MoAl5 on AlGaAs2(110); r2SCAN; γ_int: 1.07 J m⁻²
ScAs/Si (111) interface; r2SCAN; γ_int: 0.47 J m⁻²
Nb3Os/6H-SiC (000-1) interface; r2SCAN; γ_int: 1.71 J m⁻²
Ta2Co/c-BN (001) interface; r2SCAN; γ_int: 3.79 J m⁻²